Calculated properties

SCAN+rVV10 predicts that the (100) surface of ZrMoN (space group P4/nmm) (6.4 Å film) has a density of states within about 0.2 eV of the Fermi level of 0.826 states/eV per atom.
PBEsol+SOC gives HfPd$_{2}$Zr (space group No. 47) a density of states within about 0.2 eV of the Fermi level of 0.883 states/eV per atom and a mean Fermi velocity of 4.165 10⁵ m/s.
DFT-r2SCAN predicts that ZrRhAu (space group I4mm) has a density of states within about 0.2 eV of the Fermi level of 0.592 states/eV per atom and a mean Fermi velocity of 3.029 10⁵ m/s.
PBEsol+SOC gives Ir2Rh3Ag (space group P3m1) (on the lattice of Ir2Co3Ag) a density of states within about 0.2 eV of the Fermi level of 1.038 states/eV per atom.
DFT (LDA) gives W2IrCu (space group I4/mmm) a density of states within about 0.2 eV of the Fermi level of 1.058 states/eV per atom and a mean Fermi velocity of 3.320 10⁵ m/s.
DFT-r2SCAN gives Cd$_{6}$Mg$_{2}$Sr (space group No. 71) (remark: doubtful) a density of states within about 0.2 eV of the Fermi level of 0.305 states/eV per atom.
DFT-r2SCAN predicts that GaAl2N2P (space group P3m1) has a density of states within about 0.2 eV of the Fermi level of 0.059 states/eV per atom, a Drude plasma energy (in the basal plane) of 1.739 eV, a resistivity times mean free path, ρλ (mean over directions) of 96.81 10⁻¹⁶ Ω m² and a resistivity times mean free path, ρλ (in the basal plane) of 74.41 10⁻¹⁶ Ω m².
DFT-PBEsol gives the (100) surface of Co3Ni2O8 (space group C2/m) (4.4 Å film) a density of states within about 0.2 eV of the Fermi level of 0.704 states/eV per atom, a spin polarisation near the Fermi level of 44.85 % and a largest spin moment on one atom of 0.852 μB.
r2SCAN+rVV10 predicts that OsPTi (space group No. 189) has a density of states within about 0.2 eV of the Fermi level of 0.669 states/eV per atom.
DFT-HSE06 predicts that CNSi$_{2}$Zr$_{4}$ (space group No. 164) ((0001) plane strained biaxially by -0.75%) has a density of states within about 0.2 eV of the Fermi level of 0.287 states/eV per atom, an energy relative to the unstrained cell of 1.511 meV/atom and a mean in-plane stress, positive in tension of -2.070 GPa.
AM05 gives TaHf4VC3 (space group P3m1) a density of states within about 0.2 eV of the Fermi level of 0.943 states/eV per atom and a largest spin moment on one atom of 0.006 μB.
DFT-PBEsol predicts that GeSY (space group No. 129) has a density of states within about 0.2 eV of the Fermi level of 0.320 states/eV per atom, a shear modulus (Hill average) of 54.03 GPa, a Young's modulus (Hill average) of 134.4 GPa, an elastic constant C11 of 174.6 GPa, an elastic constant C12 of 68.40 GPa and an elastic constant C13 of 39.31 GPa.
DFT-HSE06 predicts that Ir$_{2}$RuW (space group No. 119) (cell parameters taken from WRuNi$_{2}$) has a density of states within about 0.2 eV of the Fermi level of 0.436 states/eV per atom and a mean Fermi velocity of 6.630 10⁵ m/s.
N12-SX predicts that RhV$_{7}$ (space group No. 229) has a density of states within about 0.2 eV of the Fermi level of 0.844 states/eV per atom.
r2SCAN+rVV10+SOC predicts that As$_{2}$In$_{2}$Mg (space group No. 194) has a density of states within about 0.2 eV of the Fermi level of 0.056 states/eV per atom.
DFT-HSE06 gives Al$_{3}$PtRh$_{2}$ (space group No. 123) a density of states within about 0.2 eV of the Fermi level of 0.325 states/eV per atom.
HSEsol predicts that CoCuNbW (space group No. 25) has a density of states within about 0.2 eV of the Fermi level of 0.482 states/eV per atom and a mean Fermi velocity of 5.044 10⁵ m/s.
DFT-r2SCAN predicts that the (010) surface of MoNiB2 (space group P21/m) (12.1 Å film) has a density of states within about 0.2 eV of the Fermi level of 0.355 states/eV per atom.
r2SCAN+rVV10 gives Pt5Ag (space group P4/mmm) a density of states within about 0.2 eV of the Fermi level of 1.344 states/eV per atom.
DFT-HSE06 predicts that zinc-blende CuO (uniaxial [110] strain of -2.4%) (remark: doubtful: the cells may differ in a second way, such as a distortion that only some of them made, so their differences needn't come from the stated change) has a density of states within about 0.2 eV of the Fermi level of 0.760 states/eV per atom, an energy relative to the unstrained cell of 0.102 meV/atom and a uniaxial stress, positive in tension of 1.188 GPa.
DFT (LDA) predicts that PtCoO2 (space group R-3m) (at 15 GPa) has a density of states within about 0.2 eV of the Fermi level of 0.156 states/eV per atom and a mean Fermi velocity of 6.629 10⁵ m/s.
TM predicts that CN$_{2}$Zr$_{3}$ (space group No. 189) has a density of states within about 0.2 eV of the Fermi level of 0.654 states/eV per atom.
DFT-PBEsol predicts that CuNi$_{2}$Ru (space group No. 187) has a density of states within about 0.2 eV of the Fermi level of 1.061 states/eV per atom, a mean Fermi velocity of 3.221 10⁵ m/s, a shear modulus (Hill average) of 92.61 GPa, a Young's modulus (Hill average) of 245.2 GPa, an elastic constant C11 of 375.2 GPa and an elastic constant C12 of 176.3 GPa.
DFT-r2SCAN predicts that AlMnNb (space group No. 194) (cell parameters taken from TiNbAl) (remark: doubtful) has a density of states within about 0.2 eV of the Fermi level of 0.548 states/eV per atom.
vdW-DF-cx predicts that LaNiTi$_{2}$ (space group No. 123) (cell parameters taken from LaSc$_{2}$Ni) has a density of states within about 0.2 eV of the Fermi level of 2.036 states/eV per atom and a mean Fermi velocity of 1.758 10⁵ m/s.
DFT (LDA) gives AlAs$_{4}$B$_{3}$ (space group No. 160) (cell parameters taken from AlB$_{3}$P$_{4}$) a density of states within about 0.2 eV of the Fermi level of 0.130 states/eV per atom.
optB88-vdW predicts that GaLaNPt (space group No. 129) (uniaxial [100] strain of +2.4%) has a density of states within about 0.2 eV of the Fermi level of 0.334 states/eV per atom.
optB88-vdW predicts that Z-phase CrNTa (space group No. 129) has a density of states within about 0.2 eV of the Fermi level of 0.361 states/eV per atom.
r2SCAN+SOC predicts that Ba$_{2}$InMg$_{3}$ (space group No. 166) has a density of states within about 0.2 eV of the Fermi level of 0.801 states/eV per atom.
PBEsol+SOC predicts that Ga$_{2}$HfTi$_{3}$ (space group No. 164) has a density of states within about 0.2 eV of the Fermi level of 1.071 states/eV per atom.
DFT-HSE06 predicts that HfInSe (space group No. 129) has a density of states within about 0.2 eV of the Fermi level of 0.286 states/eV per atom.
HSE12s predicts that a (100) slab of As$_{3}$TaW (space group No. 12) (22.1 Å thick) has a density of states within about 0.2 eV of the Fermi level of 0.351 states/eV per atom.